Calculated properties

- Ta$_{2}$GeB in No. 194: r²SCAN free-carrier plasma frequency 4.71 eV, root mean square (RMS) electron velocity on the Fermi surface 5.37 ×10⁵ m/s, ρ$_{0}$ × λ 13.2 ×10⁻¹⁶ Ω m², smallest principal plasma frequency 3.75 eV, maximum plasma frequency 6.20 eV, figure of merit ρλ along the optimal transport axis 8.29 ×10⁻¹⁶ Ω m²
- YPt3Ga6 in P21/m: r²SCAN free-carrier plasma frequency 4.07 eV, root mean square (RMS) electron velocity on the Fermi surface 5.84 ×10⁵ m/s, ρ$_{0}$ × λ 18.6 ×10⁻¹⁶ Ω m², smallest principal plasma frequency 2.48 eV, maximum plasma frequency 5.68 eV, figure of merit ρλ along the optimal transport axis 9.73 ×10⁻¹⁶ Ω m²
- ScZrTi$_{2}$P$_{2}$ in No. 107: r²SCAN free-carrier plasma frequency 2.63 eV, root mean square (RMS) electron velocity on the Fermi surface 2.81 ×10⁵ m/s, ρ$_{0}$ × λ 21.3 ×10⁻¹⁶ Ω m², smallest principal plasma frequency 1.99 eV, maximum plasma frequency 2.89 eV, figure of merit ρλ along the optimal transport axis 18.1 ×10⁻¹⁶ Ω m²
- CaLaPd$_{5}$P$_{2}$ in No. 123: r²SCAN free-carrier plasma frequency 3.14 eV, root mean square (RMS) electron velocity on the Fermi surface 6.10 ×10⁵ m/s, ρ$_{0}$ × λ 31.2 ×10⁻¹⁶ Ω m², smallest principal plasma frequency 2.27 eV, maximum plasma frequency 3.49 eV, figure of merit ρλ along the optimal transport axis 25.6 ×10⁻¹⁶ Ω m²
- Mg3Rh2ZnIn3 in P-62m: r²SCAN free-carrier plasma frequency 4.82 eV, root mean square (RMS) electron velocity on the Fermi surface 6.24 ×10⁵ m/s, ρ$_{0}$ × λ 14.7 ×10⁻¹⁶ Ω m², smallest principal plasma frequency 4.57 eV, maximum plasma frequency 4.93 eV, figure of merit ρλ along the optimal transport axis 14.4 ×10⁻¹⁶ Ω m²
- MgIn$_{2}$Ga$_{4}$ in No. 65: r²SCAN free-carrier plasma frequency 8.33 eV, root mean square (RMS) electron velocity on the Fermi surface 12.3 ×10⁵ m/s, ρ$_{0}$ × λ 9.21 ×10⁻¹⁶ Ω m², smallest principal plasma frequency 7.12 eV, maximum plasma frequency 8.91 eV, figure of merit ρλ along the optimal transport axis 8.21 ×10⁻¹⁶ Ω m²